{"compound": "monoclinic Ba₂BiTaO₆", "system": "-4.5% uniaxial strain parallel to [010]", "method": "HSE06", "longest Ta–X distance (X = first-shell neighbor) [Å]": 2.007, "average lateral strain [%]": 1.343}
{"compound": "TaNbN", "space_group": "Cm, #8", "system": "-1.5% equibiaxial strain in (001)", "method": "r2SCAN", "longest Ta–X distance (X = first-shell neighbor) [Å]": 2.149, "lattice strain perpendicular to the (001) planes [%]": 1.363}